With GGA-PBE, we obtain for cubic ZrPtSi [#216] a unit cell volume of 229.9 Å³ and a number of atoms in the cell of 12.

With PET-MAD-S 1.6 (machine-learned potential), we obtain for tetragonal WNb2Si2 [#127] a conventional cell volume of 152.1 Å³, a number of atoms in the cell of 10 and a volume per atom of 15.21 Å³.

Calculations on NH2Se2Br2 [P-1] with r²SCAN+D4 yield a unit cell volume of 310.1 Å³ and a number of formula units Z of 2.

Calculations on rhombohedral Hf2ZrN4 [#166] with GGA-PBE yield a cell volume V (hexagonal axes, Z = 3) of 257.2 Å³.

Calculations on orthorhombic Cs2CoO3 [#63] with r²SCAN+U yield a unit cell volume of 537.1 Å³ and a number of formula units Z of 4.

With AM05, we obtain for CsSnClBr2 [Pmmm] a unit cell volume of 184.5 Å³ and a number of formula units Z of 1.

Calculations on Ca2LaMg4Ge4 [Immm] with r²SCAN yield a cell volume of 499.6 Å³, a number of formula units Z of 2 and a volume per atom of 22.71 Å³.

Calculations on cubic KSrAlH6 [#216] with r²SCAN yield a unit-cell volume (36 atoms) of 446.4 Å³ and a volume per atom of 12.40 Å³.

Calculations on β-AlCo with vdW-DF-cx yield a unit cell volume of 22.93 Å³ and a number of atoms in the cell of 2.

Calculations on tetragonal LaPtGa3 [#107] with PET-OMat-S (machine-learned potential) yield a cell volume (10 atoms) of 204.8 Å³ and a volume per atom of 20.48 Å³.

Calculations on cubic HfScZnGa [#216] with MS-B86bl yield a cell volume V (16 atoms) of 290.2 Å³.

Calculations on monoclinic LaCuSTe [#14] with HSE06 yield a volume of the unit cell of 378.6 Å³ and a number of atoms in the cell of 16.

Calculations on Hg5S3Se2 [R3m] with MACE-MPA-0+D3(BJ) (machine-learned potential) yield a unit-cell volume (hexagonal axes) of 824.0 Å³ and a number of atoms in the cell of 30.

With GFN1-xTB (tight binding), we obtain for monoclinic In2AlGaN4 [#6] a unit cell volume of 118.2 Å³, a number of formula units Z of 1 and a volume per atom of 14.78 Å³.

With SevenNet-l3i5 (machine-learned potential), we obtain for Hf6AgSb2 [P-62m] a volume of the conventional unit cell of 196.2 Å³, a number of formula units Z of 1 and a volume per atom of 21.80 Å³.

With GGA-PBEsol, we obtain for orthorhombic BiO(IO3) [#29] a unit-cell volume (24 atoms) of 350.9 Å³.